TmOI (P4/nmm), O_I center
functional: r²SCAN+rVV10 with HSE06 band edges
zero-phonon line energy E_ZPL for capture of an electron by the defect with charge 0: 3.41 eV
Franck–Condon shift for electron capture at charge 0: 1.61 eV
mean phonon energy ħω for electron capture at q = 0: 33 meV
lower limit on the Huang–Rhys factor for electron capture by a center of charge 0: 48.9
classical barrier height Eb for radiationless electron capture at defect charge 0: 0.51 eV
emission peak energy for radiative electron capture in charge state 0: 1.81 eV

alpha-UO₂(OH)₂
functional: r²SCAN+rVV10 and r²SCAN
Fröhlich polaron constant α of conduction electrons: 5.17
electron polaron binding energy Ep: 344 meV
valence-band Fröhlich constant: 3.43
hole-polaron binding energy Eb: 214 meV
polaronic hole mass: 5.4 m0
averaged LO-phonon energy ELO: 58 meV

ScHf₄N₅ (I4/m)
functional: r2SCAN
Sc 3d partial density of states at the Fermi level per eV per Sc atom: 0.39
Hf 5d partial density of states at the Fermi level per eV per Hf atom: 0.44
N 2p partial density of states at the Fermi level per eV per N atom: 0.093

Rb6Au3IBr2 (C2/m)
functional: r²SCAN+rVV10
E_hull: 65 meV atom⁻¹
cohesive energy of the solid: 2.75 eV atom⁻¹
crystal density: 4.62 g/cc
ΔHf (incl. SOC): -0.974 eV atom⁻¹

Pb₃CdTe₄ (C2/m)
functional: GFN1-xTB (tight binding)
lowest q = 0 optical phonon frequency ν_opt (minus sign if imaginary): 60.84 1/cm

amorphous 61.3Al₂O₃–27.4Sc₂O₃–11.3SiO₂ (mol%)
functional: HSE06
remark: a learned potential made the glass
calculated electronic gap counting tail states: 5.502 eV

NiPdTe (001) surface (Pnma), Te-terminated, with Pd beneath
functional: r2SCAN
displacement of surface tellurium atoms away from the middle of the slab: -0.14 Å

HfB (Cmcm)
functional: r2SCAN
density of states at the Fermi energy: 0.39 per eV per atom

Ca2RhH5 (I4mm)
functional: HSE06
calculated E_gap: 1.4 eV

TiNiPd₂ (P4/mmm), at a pressure of 9 GPa
functional: HSE06
lowest q = 0 optical phonon frequency ν_opt (minus sign if imaginary): 143.3 1/cm

CuCdBeAlTe₄ (I4̄), Hᵢ center
functional: the study of a defect in HSE06 (with r²SCAN+rVV10's lattice and size correction)
donor level below the CBM (HSE06): 1.71 eV
defect acceptor charge transition level (CTL) relative to EV from the HSE06 hybrid functional: 0.83 eV
distance of the deepest charge transition level from the closer band edge, calculated with HSE06: 0.83 eV
HSE06 defect formation energy of interstitial hydrogen in the +1 charge state (Fermi level at the VBM, H₂ gas reservoir): 1.22 eV

RbKCaH₄ (I4mm), V_H (q = 0) center (site 3 of 3), simulation box of 35 atoms
functional: HSE06
calculated largest energy gap near the Fermi level: 2.672 eV
calculated HOMO-LUMO energy gap ΔEHL: 1.550 eV
total spin magnetic moment of the cell: 1 μB
highest spin magnetic moment among all atomic sites: 0.047 μB

Fe₃Zn₅ (Cmmm)
functional: r2SCAN
C11: 164 GPa
C12: 92.5 GPa
C13: 129 GPa
C22: 180 GPa
C23: 91.8 GPa
C33: 164 GPa

Ti₅Fe₄Ni (P4/mmm)
functional: r2SCAN
net spin moment: 0.1 μB/atom

W₃Mn₂₀C₆ (R3̄m)
functional: r2SCAN
remark: the magnetic order is undecided
maximum on-site magnetic moment: 2.94 μB
magnetization: 0.00 T
absolute spin polarisation at the Fermi level: 0.00 %
energy of the lowest non-ferromagnetic order relative to the ferromagnetic state: -36 meV per magnetic atom

Ca₆Co₃RhO₁₂ (P1̄)
functional: r²SCAN+U
site-resolved magnetic moment (Rh): -0.73 μB